BaAl$_{2}$(P$_{2}$O$_{7}$)$_{2}$ [P$\bar{1}$], oxygen vacancy, Wyckoff 2i, at 0.07 0.68 0.26 in direct coordinates; r2SCAN with HSE06 band edges; unpaired electrons (charge +2): 0.00; unpaired electrons (charge +1): 1; unpaired electrons (charge 0): 0.00; unpaired electrons (charge -1): 1; unpaired electrons (charge -2): 0.00
CaAc2HfO6 [P21/c]; r2SCAN; mean Bader charge (Ca): 1.55 e; mean Bader charge (Ac): 2.26 e; mean Bader charge (Hf): 2.65 e; mean Bader charge (O): -1.45 e